[r2SCAN+U] Cs3Mo4O4(PO4)3 (space group P1): isochoric specific heat at 298 K = 0.406 J/(g K)
[r2SCAN+rVV10] Rb2NpSnSe4 (space group P2/m, no. 10): hole mass (at 7° from a) = 0.38 m_e, hole mass (along b) = 1.4 m_e, hole mass (at 7° from the normal to the ab plane) = 3.3 m_e
[r2SCAN] LaPd2Ge2 (space group P4/nmm, no. 129): colour CIELAB (L*) = 76, colour CIELAB (a*) = -3, colour CIELAB (b*) = 10, colour CIELAB (C*) = 11
[r2SCAN] AgPdSe3 (space group C2/m, no. 12): states at the Fermi level per eV per atom of its element (Ag 4d) = 0.053, states at the Fermi level per eV per atom of its element (Pd 4d) = 0.47, states at the Fermi level per eV per atom of its element (Se 4p) = 0.34
[r2SCAN] IrPd2Bi4 (space group C2/m): nearest neighbours (Ir–Bi) = 2.76 Å, nearest neighbours (Pd–Bi) = 2.77 Å
[r2SCAN] Sr3Mg2Cu2As4 (space group P-3m1), at 600 K: cubic forces at classical thermal displacements percent of harmonic = 28, four phonon percent of heat carrying phonons scattering = 12, tunnelling percent of conductivity = 10
[r2SCAN+U] MgFeF5 (space group C2/c, no. 15): density = 3.38 g/cm³
[PBEsol] Ti2NiB2 (space group P4/mbm, no. 127): resistivity at 300 K = 45.3 μΩ cm
[r2SCAN] MgPd2Ag6 (space group C2/m): unscreened plasma energy of free electrons = 7.03 eV, least unscreened plasma energy over polarisations = 6.79 eV, plasmonic quality −ε1/ε2 at 633 nm = 1.5, sunlight absorbed by an opaque piece = 23 %, daylight through a 10 nm film = 46 %, width of hyperbolic range = 0.00 eV
[PBE0] InGaZnO4 (indium gallium zinc oxide) (space group P2/m, no. 10), N(O)-N(O) pair, atomically ordered alloy (remark: N_O–N_O(+3) may not be converged): transition level above valence band (+3/+2) = 2.25 eV
[r2SCAN] Mg2RhAu5 (space group Pbam, no. 55): states at the Fermi level per eV per atom of its element (Rh 4d) = 0.35, states at the Fermi level per eV per atom of its element (Au 5d) = 0.057
[r2SCAN+rVV10] LaPtCd2 (space group Cmcm): shear modulus = 34 GPa, Young's modulus = 91 GPa
[r2SCAN] SrTiTeO6 (space group P312, no. 149): electronic permittivity = 3.74, ionic permittivity = 8.89, refractive index = 1.93, birefringence = 0.306, reflectance below the gap = 0.101, electronic polarisability = 14.3 Å³ per formula unit
[r2SCAN+rVV10] Nb2O2(SO4)3 (space group Pna2_1, no. 33): shear modulus = 26 GPa, Young's modulus = 66 GPa
[r2SCAN+rVV10] MnZrSe3 (space group P2_1/m, no. 11): quadrupole coupling size (Zr) = 6.88 MHz, highest NQR line (Zr) = 1.91 MHz
[r2SCAN] Fe2Rh3Pt3 (space group Pmmm, no. 47): volume = 14.1 Å³/atom
[PBEsol] Sc2HfPd (space group P4/mmm): volume = 19.7 Å³/atom
[r2SCAN+rVV10] C10H12N2O6SZn (space group C2/c): electron density of states mass = 16 m_e, effective density of conduction states at 300 K = 1.6e+21 per cm³, distance to the next conduction band = 0.00 eV, hole mass = 7.0 m_e, hole density of states mass = 6.6 m_e, effective density of valence states at 300 K = 4.3e+20 per cm³
[PBEsol] NaBa4B3N6 (space group Im-3m, no. 229): lowest optical phonon at the zone centre (negative if imaginary) = 45.41 cm⁻¹, mean lattice thermal conductivity at 300 K = 2.088 W/(m K), mean lattice thermal conductivity at 300 K with a single isotope of each element = 2.086 W/(m K)
[r2SCAN+rVV10] Ba2CuTeS5 (space group Cmc2_1, no. 36): field gradient Vzz (Cu) = 3.89 ×10²¹ V/m², field gradient's asymmetry (Cu) = 0.01, quadrupole coupling size (Cu) = 20.7 MHz, highest NQR line (Cu) = 10.3 MHz, field gradient Vzz (Te) = -14.6 ×10²¹ V/m², field gradient's asymmetry (Te) = 0.80
[r2SCAN] Ti5CuSb3 (space group P6_3/mcm, no. 193): interband ε2 (3 eV) = 10, interband ε2 (5 eV) = 13
[r2SCAN] CeGaSe2 (space group P2_1/m, no. 11): field gradient Vzz (Ga) = -13.1 ×10²¹ V/m², field gradient's asymmetry (Ga) = 0.17, quadrupole coupling size (Ga) = 54.1 MHz, highest NQR line (Ga) = 27.2 MHz
[r2SCAN] Y4FeRuNi2 (space group I4/mmm), -1.5% biaxial strain in the (110) plane: strain normal to the (110) plane = 0.925 %
[r2SCAN with HSE06 band edges] zinc-blende Ge0.5Si0.5, H(i): zero phonon line (hole capture at charge 0) = 0.75 eV, relaxation energy (hole capture at charge 0) = 0.10 eV, mean phonon energy (hole capture at charge 0) = 41 meV, lower bound on the Huang Rhys factor (hole capture at charge 0) = 2.5, classical barrier to nonradiative capture (hole capture at charge 0) = 1.02 eV, emission peak if radiative (hole capture at charge 0) = 0.65 eV
[HSE06] a-N57.14Si42.86, N(i), site-to-site average (remark: this method missed its lab check in oxides; a learned potential made the glass; only 3 of 6 sites gave a value): vertical level above valence band (charge 0 to +1) = -0.06 eV, vertical level below conduction band (charge 0 to +1) = 4.25 eV
[HSE06] AlB2N3, nanosheet: electron affinity = 1.29 eV
[r2SCAN+rVV10 with HSE06 band edges] Fm-3m Au(111) on F-43m BAs(111)A, fit 3 (remark: this method failed a lab check: a barrier's change between two metals on one substrate): electron barrier = 1.32 eV, hole barrier = 0.437 eV
[r2SCAN] FeAgSn4 (space group I4/mcm): formation energy = 0.18 eV/atom
[DD-r2SCANH] Ge2H6O2S (space group Cmcm, no. 63), uniaxial [010] strain of -2.25%: computed band gap = 5.84 eV
[r2SCAN+rVV10 shifted to the HSE06 gap] NaUSn2S6 (space group R3, no. 146): refractive index at 589 nm (across c) = 3.14, refractive index at 589 nm (along c) = 3.06
[r2SCAN] U2Al3C4 (space group P6_3/mmc, no. 194): volume = 13.2 Å³/atom
[r2SCAN] HgReF6 (space group R-3) (remark: doubtful: it includes the strain energy of another functional's geometry): formation energy = -1.92 eV/atom